Simulation summary

* NbCr3C4 in Pm-3m: PBEsol+DMFT γ 57.128 mJ/(mol K²)
* TaRh2Al in P4/mmm, no. 123, on the lattice of WRh2Al: PBEsol+DMFT γ 4.372 mJ/(mol K²)